First-principles data

Formula	Symmetry	Functional	Remark	Imaginary refractive index (589 nm)
KBaHgSb	P-43m	TASK	doubtful	1.245
Ti2NbB4	Immm	r2SCAN	doubtful: two programs disagree under PBEsol	2.922